Computed values

C-type scandium oxide, complex of N at the O position and Zr at the Sc position; HSE06 (remark: N_O–Zr_Sc(+5) has rearranged away from the named sites; N_O–Zr_Sc(+5) may not be converged); (+5/+3) charge transition level above the VBM: 1.03 eV; (+5/+3) charge transition level below the CBM: 4.66 eV
VFe2Ir5 (Fmm2); r2SCAN; shear modulus G: 128 GPa; modulus of elasticity in tension: 334 GPa; Poisson coefficient: 0.31; ρ: 17.2 g/cm3; hydrostatic bulk modulus: 287 GPa; universal elastic anisotropy (AU): 0.57
Ga2InMg2 (P4/mbm); r2SCAN; electric field gradient Vzz at Mg: 1.25 ×10²¹ V/m²; ηQ(Mg): 0.10; Mg quadrupolar coupling constant CQ (absolute value): 5.99 MHz; maximum magnesium nuclear quadrupole resonance (NQR) frequency: 1.79 MHz; electric field gradient Vzz at In: -4.63 ×10²¹ V/m²; ηQ(In): 0.00
ZnHf3O (Cmcm); r2SCAN; number of 5d electrons per hafnium atom in filled states: 3.1; normalized first moment of the occupied Hf 5d projected density of states about EF: -2.17 eV; number of 3d electrons per zinc atom in filled states: 9.9; normalized first moment of the occupied Zn 3d projected density of states about EF: -7.38 eV; number of 2p electrons per oxygen atom in filled states: 4.8; normalized first moment of the occupied O 2p projected density of states about EF: -7.76 eV
antimony(III) oxyfluoride (Pna21); rVV10; calculated direct gap Eg,dir: 3.527 eV
HfAl2N2 (R-3m), on the lattice of Sc2HfN2; r²SCAN+D3(BJ); softest optical mode frequency at q = 0 (negative if unstable): 94.83 cm^-1
Pb2CmSbO6 (C2/c); r2SCAN; average Bader volume of Pb: 21.6 Å³; Bader basin volume averaged over Cm sites: 17.0 Å³; average Bader volume of Sb: 9.0 Å³; average Bader volume of O: 13.5 Å³
Bi3SbS6 (P21/m); r²SCAN+rVV10; mean Bader effective charge QB of Bi: 1.36 e; mean Bader effective charge QB of Sb: 1.29 e; mean Bader effective charge QB of S: -0.89 e
Ga2CS (P-4m2); PET-OMAD-S+D3(BJ) (machine-learned potential); E_form: -0.19 eV per atom
Al2Cu2Pd2ZrMg (P-4m2); r2SCAN; electric field gradient Vzz at Cu: 1.23 ×10²¹ V/m²; ηQ(Cu): 0.69; Cu quadrupolar coupling constant CQ (absolute value): 6.56 MHz; maximum copper nuclear quadrupole resonance (NQR) frequency: 3.53 MHz
cubic LaPd3(110)/monoclinic ditellurium pentoxide (001) interface; r²SCAN+rVV10; shortest interatomic distance across the interface: 2.11 Å; interface dipole potential: -3.23 eV
KIn3 (Cmcm); r2SCAN; distance between nearest indium atoms: 3.01 Å; dNN(K–In): 3.49 Å
La2Y2CSb2 (I4/mmm); r²SCAN+rVV10; number of 5d electrons per lanthanum atom in filled states: 2.1; number of 4f electrons per lanthanum atom in filled states: 0.2; normalized first moment of the occupied La 4f projected density of states about EF: -1.93 eV; number of 4d electrons per yttrium atom in filled states: 2.0; number of 2p electrons per carbon atom in filled states: 3.2; normalized first moment of the occupied C 2p projected density of states about EF: -2.35 eV
TiAgNaCl6 (P312); r²SCAN+rVV10; energy above the hull (EAH): 31 meV per atom; atomization energy per atom: 3.55 eV per atom; ρ: 3.00 g/cm3
ZnSr3O (Pm-3m); r²SCAN+rVV10; electric field gradient Vzz at Sr: -8.63 ×10²¹ V/m²; ηQ(Sr): 0.03; Sr quadrupolar coupling constant CQ (absolute value): 63.6 MHz; maximum strontium nuclear quadrupole resonance (NQR) frequency: 10.6 MHz; electric field gradient Vzz at Zn: 0.68 ×10²¹ V/m²; ηQ(Zn): 0.00
yttrium oxytungstate (P2/c); GW (G0W0@r²SCAN); calculated band gap: 5.26 eV
Al2MgCa4Si3O14 (P1), (001) face, top layer O, then CaSiO and, on the other side, top layer O, then Ca; r2SCAN; mean specific surface energy: 1.86 J m⁻²; mean direction-averaged surface stress (tensile positive): 0.6 N/m
CuBa2LiH6 (Fm-3m); r2SCAN; energy above the hull (EAH): 38 meV per atom; atomization energy per atom: 2.85 eV per atom; ρ: 4.68 g/cm3
Ho2O2CN2 (P-3m1), mobile holes (h⁺); HSE06; Seebeck coefficient at 300 K and a carrier concentration of 1e+18 cm⁻³: 720 μV/K; Seebeck coefficient at 300 K and a carrier concentration of 1e+19 cm⁻³: 522 μV/K; Seebeck coefficient at 300 K and a carrier concentration of 1e+20 cm⁻³: 324 μV/K; Seebeck coefficient at 300 K and a carrier concentration of 1e+21 cm⁻³: 129 μV/K
triplite (manganese(II) phosphate fluoride); r²SCAN+U; 46 component of the elastic stiffness tensor in Voigt notation: 3.5 GPa
CdNdKCl6 (P-31c); r²SCAN+rVV10; electron effective mass: 1.40 m_e
InNH3F3 (Aem2); HSE06; calculated band gap: 6.30 eV
P-3m1 ZrSe2(0001) on Cmce KO(110); r²SCAN+rVV10 with HSE06 band edges; barrier height for holes going from ZrSe2 to KO: 0.401 eV; barrier height for electrons going from KO to ZrSe2: -2.99 eV
Fe3Ta2Zr (P4/mmm); r2SCAN (remark: metallic, and in good metals electrons carry most of the heat); bulk modulus divided by modulus of rigidity: 2.50; longitudinal speed of sound: 4.92 km s⁻¹; transverse acoustic velocity: 2.51 km s⁻¹; average speed of sound: 2.81 km s⁻¹; Debye temperature: 340 K; minimum lattice thermal conductivity: 0.91 W/(m·K)
Zn3CdSe2Te2 (P3m1), (11-20) face, 10.5 Å film; SevenNet-0 (machine-learned potential); surface energy per unit area: 0.12 J m⁻²
ordered InAs0.25P0.75 (P-43m), Si at the P position, in the growth that favours it most; r²SCAN+rVV10 with HSE06 band edges; ΔHf (EF = E_VBM + Eg/2): 0.98 eV
Ru2ScKO6 (P4/mmm); vdW-DF-cx; atomic volume: 11.5 Å3/atom
SbP4O12 (P21); r2SCAN; hole effective mass along b: 2.8 m_e; hole eff. mass (2° from a): 6.5 m_e; hole effective mass at 2° from the c* axis: 20 m_e
Mg6Au5Sn (Immm); r2SCAN (remark: metallic, and in good metals electrons carry most of the heat); bulk modulus divided by modulus of rigidity: 2.96; longitudinal speed of sound: 3.57 km s⁻¹; transverse acoustic velocity: 1.72 km s⁻¹; average speed of sound: 1.94 km s⁻¹; Debye temperature: 219 K; minimum lattice thermal conductivity: 0.56 W/(m·K)
Ta2Hf2C3 (C2/m), (100) face, top layer a half-occupied layer of C, then Hf; r2SCAN; direction-averaged surface stress (tensile positive): 1.3 N/m
Ru3Ba4O10 (Cmce), (010) face, top layer O, then Ba and RuO, from the bulk band edges; r2SCAN; surface electron affinity (EA): 1.99 eV
ZrRu2/AlGaN2(0001) metal-semiconductor junction; r²SCAN with HSE06 band edges (remark: this method failed its lab check); Schottky barrier Φn: 0.95 eV; Schottky barrier Φp: 3.23 eV